Computed values

| crystal | symmetry | case | method | computed VBM–CBM gap [eV] | lab value |
|---|---|---|---|---|---|
| cubic GaAgPdHf | F-43m | - | HISS | 0.0 | - |
| rhombohedral ZnHg4SeTe4 | R3m | - | DFT-LDA | 0.0 | - |
| SrBiO3 | P21/c | - | DD-r2SCANH with spin-orbit coupling | 1.3 | - |
| monoclinic Sn5Tl4Sb8Se24 | C2/m | - | HSE | 0.1 | - |
| monoclinic Ge2BiAsSe5 | Cm | - | optB86b-vdW | 0.0 | - |
| cubic Ag (silver) | Fm-3m | ε_[110] = -1%, uniaxial | WC | 0.0 | unstrained Ag (Fm-3m): band gap = 0 eV (a metal, no gap) |
| La4B4Br5 | C2/m | - | r2SCAN+rVV10 | 0.0 | - |
| K2PtRh2Se6 | C2/m | - | r2SCAN+rVV10 | 1.1 | - |
| trigonal Sn2Cs3Br9 | P-3m1 | - | HSE | 0.0 | - |
| rhombohedral ZnLaAsO | R-3m | - | HSE | 1.7 | ZnLaAsO (P4/nmm): optical gap = 1.5 eV (direct allowed; weak absorption tail below 3 eV, assigned with bulk data and calculations, optical absorption) |
| monoclinic GaIn3AsSb3 | Pm | at the lattice parameters of In3GaPSb3 | optB88-vdW | 0.0 | - |
| triclinic CsB3S5 | P1 | - | AM05 | 2.3 | - |
| rhombohedral In3ScBN5 | R3m | - | HSE | 1.3 | - |
| monoclinic CdTlNaSe2 | C2/m | - | HSE | 1.6 | - |
| rhombohedral CdSe (cadmium selenide) | R3m | ε_[1-100] = -3%, uniaxial | HSE | 1.4 | unstrained CdSe (P63mc): band gap = 1.8 eV (0 K) |
| tetragonal Ni2Ag2AsP | P4mm | at the lattice parameters of Rh2Ni2AsP | HSE | 0.0 | - |